Calculated properties

HSE06 predicts that CsMgPuTe₃ (space group Cmcm) has a computed E_g of 1.8 eV.